formula	space group	method	result
Co₃O₅B	Pbam	r2SCAN+U and HSE06	high-frequency relative permittivity 4.81; ε_ion 4.38; refraction index 2.19; double refraction 0.128; reflectivity below the band gap 0.140; electronic polarizability 11.1 Å³ per formula unit
PuSbO₆H₂	P1̄	r2SCAN meta-GGA	distance between the nearest oxygen and hydrogen atoms 0.98 angstrom; distance between the nearest antimony and oxygen atoms 1.96 angstrom; distance between the nearest plutonium and oxygen atoms 2.06 angstrom